Calculated properties

Within DFT (r2SCAN), Sc5RuCu4 [P4/mmm, no. 123] is found to have a distance to the convex hull of 2 meV/atom, a cohesive energy per atom of 4.56 eV per atom, a N(E_F) of 0.65 per eV per atom, an unenhanced Sommerfeld coefficient γ of 15.3 mJ/(mol K²) and a density of 5.72 g/cm3.

Within DFT (r2SCAN), ScNi8Au3 [R3m, no. 160] is found to have a distance to the convex hull of 119 meV/atom, a cohesive energy per atom of 4.41 eV per atom, a N(E_F) of 0.69 per eV per atom, an unenhanced Sommerfeld coefficient γ of 19.6 mJ/(mol K²), a density of 11.93 g/cm3 and a spin-orbit-corrected formation energy per atom of -0.123 eV per atom.